Simulation summary

Formula, Space group, Method, Result
orthorhombic Sc6AuZn5, Cmmm, r²SCAN, states at the Fermi level per eV per atom of its element (Sc 3d) 1.02; states at the Fermi level per eV per atom of its element (Au 5d) 0.073; states at the Fermi level per eV per atom of its element (Zn 3d) 0.017
tetragonal CuMnSe2, P-4m2, r²SCAN, states at the Fermi level per eV per atom of its element (Cu 3d) 0.44; states at the Fermi level per eV per atom of its element (Mn 3d) 0.20; states at the Fermi level per eV per atom of its element (Se 4p) 0.49
hexagonal Hf4CuSnC2, P-6m2, r²SCAN, states at the Fermi level per eV per atom of its element (Hf 5d) 0.97; states at the Fermi level per eV per atom of its element (Cu 3d) 0.17; states at the Fermi level per eV per atom of its element (Sn 5s) 0.015; states at the Fermi level per eV per atom of its element (Sn 5p) 0.15; states at the Fermi level per eV per atom of its element (C 2p) 0.16
tetragonal Ta4NbW5, P4/mmm, r²SCAN, states at the Fermi level per eV per atom of its element (Ta 5d) 0.50; states at the Fermi level per eV per atom of its element (Nb 4d) 0.50; states at the Fermi level per eV per atom of its element (W 5d) 0.76